Computed values

- Nd₃GaO₆ (Cmc2₁): r2SCAN heat capacity at constant volume (50 K) 36 J/(mol K), heat capacity at constant volume (100 K) 92 J/(mol K), heat capacity at constant volume (200 K) 166 J/(mol K), heat capacity at constant volume (298 K) 202 J/(mol K), heat capacity at constant volume (600 K) 235 J/(mol K), heat capacity at constant volume (1000 K) 244 J/(mol K)
- HgAu₂F₈ (P4/mcc): r2SCAN heat capacity at constant volume (50 K) 75 J/(mol K), heat capacity at constant volume (100 K) 136 J/(mol K), heat capacity at constant volume (200 K) 202 J/(mol K), heat capacity at constant volume (298 K) 232 J/(mol K), heat capacity at constant volume (600 K) 262 J/(mol K), heat capacity at constant volume (1000 K) 270 J/(mol K)
- MnBO₃ (C2/c): r2SCAN+U heat capacity at constant volume (50 K) 5.0 J/(mol K), heat capacity at constant volume (100 K) 24.0 J/(mol K), heat capacity at constant volume (200 K) 57.0 J/(mol K), heat capacity at constant volume (298 K) 77.0 J/(mol K), heat capacity at constant volume (600 K) 105.5 J/(mol K), heat capacity at constant volume (1000 K) 116.5 J/(mol K)
- KYBeF₆ (P2₁/m): r2SCAN heat capacity at constant volume (50 K) 38.7 J/(mol K), heat capacity at constant volume (100 K) 92.7 J/(mol K), heat capacity at constant volume (200 K) 153.0 J/(mol K), heat capacity at constant volume (298 K) 180.9 J/(mol K), heat capacity at constant volume (600 K) 210.6 J/(mol K), heat capacity at constant volume (1000 K) 218.7 J/(mol K)
- BaAl₂Sb₂O₇ (R32): r2SCAN heat capacity at constant volume (50 K) 58 J/(mol K), heat capacity at constant volume (100 K) 110 J/(mol K), heat capacity at constant volume (200 K) 179 J/(mol K), heat capacity at constant volume (298 K) 221 J/(mol K), heat capacity at constant volume (600 K) 272 J/(mol K), heat capacity at constant volume (1000 K) 289 J/(mol K)
- AgCuF₆ (P312): r2SCAN heat capacity at constant volume (50 K) 27.2 J/(mol K), heat capacity at constant volume (100 K) 76.0 J/(mol K), heat capacity at constant volume (200 K) 140.0 J/(mol K), heat capacity at constant volume (298 K) 167.2 J/(mol K), heat capacity at constant volume (600 K) 190.4 J/(mol K), heat capacity at constant volume (1000 K) 196.0 J/(mol K)
- Sr₂GeTe₂S₂ (P2₁/m): r2SCAN+rVV10 heat capacity at constant volume (50 K) 75.6 J/(mol K), heat capacity at constant volume (100 K) 122.5 J/(mol K), heat capacity at constant volume (200 K) 155.4 J/(mol K), heat capacity at constant volume (298 K) 165.2 J/(mol K), heat capacity at constant volume (600 K) 172.2 J/(mol K), heat capacity at constant volume (1000 K) 173.6 J/(mol K)
- yttrium oxyorthosilicate (Y2SiO5) (Pnma): r2SCAN heat capacity at constant volume (50 K) 16.8 J/(mol K), heat capacity at constant volume (100 K) 54.4 J/(mol K), heat capacity at constant volume (200 K) 112.0 J/(mol K), heat capacity at constant volume (298 K) 144.8 J/(mol K), heat capacity at constant volume (600 K) 181.6 J/(mol K), heat capacity at constant volume (1000 K) 192.8 J/(mol K)
- Ba₂ScGaS₅ (Cmc2₁): r2SCAN+rVV10 heat capacity at constant volume (50 K) 59.4 J/(mol K), heat capacity at constant volume (100 K) 128.7 J/(mol K), heat capacity at constant volume (200 K) 189.0 J/(mol K), heat capacity at constant volume (298 K) 207.0 J/(mol K), heat capacity at constant volume (600 K) 219.6 J/(mol K), heat capacity at constant volume (1000 K) 223.2 J/(mol K)
- ZrNb(PO₄)₃ (R3c): r2SCAN heat capacity at constant volume (50 K) 44 J/(mol K), heat capacity at constant volume (100 K) 112 J/(mol K), heat capacity at constant volume (200 K) 211 J/(mol K), heat capacity at constant volume (298 K) 274 J/(mol K), heat capacity at constant volume (600 K) 364 J/(mol K), heat capacity at constant volume (1000 K) 400 J/(mol K)
- Bi₂MnRuO₈ (Cmmm): r2SCAN+U heat capacity at constant volume (50 K) 40 J/(mol K), heat capacity at constant volume (100 K) 106 J/(mol K), heat capacity at constant volume (200 K) 198 J/(mol K), heat capacity at constant volume (298 K) 242 J/(mol K), heat capacity at constant volume (600 K) 283 J/(mol K), heat capacity at constant volume (1000 K) 293 J/(mol K)
- Dy₂O₂(CN₂) (P3̄m1): r2SCAN heat capacity at constant volume (50 K) 21.7 J/(mol K), heat capacity at constant volume (100 K) 58.1 J/(mol K), heat capacity at constant volume (200 K) 103.6 J/(mol K), heat capacity at constant volume (298 K) 126.7 J/(mol K), heat capacity at constant volume (600 K) 153.3 J/(mol K), heat capacity at constant volume (1000 K) 164.5 J/(mol K)